Computed values

Q: What does HSEsol give for MgBe2Te3 (space group Cc)?
A: The volume of the conventional unit cell (Z = 4) is 604.8 Å³ and the volume per atom is 25.20 Å³.